Simulation summary

Task: estimate the r²SCAN result for Zr2Ni4GaSb (P-3m1) (+2% uniaxial strain along [1-100]).
Answer: V/N 15.2 Å³ per atom

Q: What does r²SCAN give for PbSnO3 (P63mc)?
A: The shear modulus G is 24 GPa and the elastic modulus (E) is 62 GPa.

Task: estimate the r²SCAN result for a defect pair of the La vacancy and the O vacancy in hexagonal lanthanum sesquioxide (remark: the host may rearrange around v_La–v_O(0)).
Answer: metastable acceptor ionization energy (0/-) 0.15 eV

Q: What does PBEsol+DMFT at 600 K with a fixed double counting give for dinickel nitride (P4/mmm, No. 123) (double counting: fixed, bands: pbesol, kelvin: 600)?
A: The percentage of magnetic-ion-derived states at the poorer edge of the DMFT gap E_g, reported as 0 if E_g is zero or set by a wide band is 0.00 %.

Task: estimate the HSE06 result for TlCaBr3 (Cmcm).
Answer: calculated min. direct gap 4.69 eV, calculated energy gap including spin-orbit interaction 4.28 eV and calculated SOC-corrected minimum direct gap 4.43 eV

Q: What does HSE06 give for Mg₂Cd₃ZnS₆ (C222, No. 21)?
A: The calculated smallest valence-to-conduction band gap at the same k-point is 2.952 eV.

Task: estimate the r2SCAN+rVV10 result for a-(B₂O₃)₀.₃₅(SiO₂)₀.₅₇₁(P₂O₅)₀.₀₇₉ (remark: a learned potential made the glass).
Answer: high-frequency dielectric constant 2.18 and static permittivity ε_s 3.84

Task: estimate the r²SCAN result for Sn₄(C₂O₄)(PO₄)₂ (P2₁/c, No. 14).
Answer: energy above hull (E_hull) 112 meV atom⁻¹, atomization energy per atom 5.19 eV atom⁻¹, density 4.04 g/cm³ and formation energy E_f calculated with spin–orbit coupling (SOC) -1.724 eV atom⁻¹